Computed values

* LaCuO2 (P63/mmc): AM05 volume of the conventional unit cell 144.1 Å³, number of atoms in the cell 8, volume per atom 18.02 Å³
* Hg1 In1 Li1 Pb1 (Pmm2, #25): r2SCAN meta-GGA volume of the conventional unit cell (Z = 1) 98.48 Å³
* C1 O1 (Pnma, #62): rev-vdW-DF2 unit cell volume 167.2 Å³, number of formula units Z 4
* In3 Ni3 Pd2 (P6̄2m, #189): PET-OMat-S (machine-learned potential) unit cell volume (8 atoms) 132.6 Å³
* La4 O4 Se1 Te1 (P3̄m1, #164): r2SCAN meta-GGA cell volume V 217.2 Å³, number of formula units Z 1
* O6 Sr2 Ta1 Ti1 (I4/m, #87): r2SCAN meta-GGA cell volume (20 atoms) 250.6 Å³
* Pt1 V1 (P4/nmm, #129): PET-OMat-S (machine-learned potential) unit cell volume (Z = 2) 58.53 Å³
* Hf2 Se4 Te2 Ti1 (P3m1, #156): PBE+D3(BJ) conventional cell volume (Z = 1) 220.7 Å³
* Al3 B5 N8 (Pmm2, #25): DFT-LDA cell volume V (16 atoms) 165.1 Å³
* C4 Hf1 Sn1 Zr2 (P3m1, #156): GGA-PBEsol unit cell volume 127.5 Å³, number of atoms in the cell 8
* Ge2 Th1 (Cmcm, #63): r2SCAN meta-GGA volume of the unit cell (Z = 4) 282.9 Å³
* Cl3 Cs1 In2 (Pmc2₁, #26): r2SCAN+rVV10 unit cell volume 391.0 Å³, number of formula units Z 2
* Hf6 Se3 Te1 (Amm2, #38): rVV10 conventional cell volume 462.5 Å³, number of formula units Z 2
* cubic SrVO₃ (Pm3̄m, #221): r2SCAN meta-GGA unit cell volume (5 atoms) 56.65 Å³, volume per atom 11.33 Å³
* Ag1 Cl1 (P6₃mc, #186): GFN1-xTB (tight binding) volume of the conventional unit cell 110.7 Å³, number of atoms in the cell 4
* Na2Sn(OH)6 (R-3): r2SCAN+rVV10 unit cell volume (hexagonal axes, Z = 3) 416.2 Å³, volume per atom 9.250 Å³
* Hg2 Nb1 O6 Ta1 (Ima2, #46): r2SCAN meta-GGA unit cell volume 608.0 Å³, number of formula units Z 4
* Pt2 Si1 (P6̄2m, #189): GGA-PBEsol cell volume (9 atoms) 128.8 Å³
* CuTl3As2Se2 (P-4m2): PET-OMat-S (machine-learned potential) unit cell volume (Z = 1) 234.6 Å³, volume per atom 29.33 Å³
* Cu1 In1 Pt1 Sn1 (F4̄3m, #216): SevenNet-l3i5 (machine-learned potential) cell volume 294.7 Å³, number of atoms in the cell 16, volume per atom 18.42 Å³
* Bi3AuO6 (P2/m): r2SCAN meta-GGA unit cell volume (10 atoms) 154.8 Å³
* Cu1 Na2 S2 Se2 Si1 (Fmm2, #42): PET-OMAD-S (machine-learned potential) unit cell volume 742.3 Å³, number of atoms in the cell 32
* Cl6 Mg1 Rb1 Sb1 (P312, #149): r2SCAN+rVV10 unit cell volume 276.1 Å³, number of atoms in the cell 9, volume per atom 30.67 Å³
* P2 Pt1 Rb2 (Cmcm, #63): r2SCAN+rVV10 conventional cell volume 562.8 Å³, number of atoms in the cell 20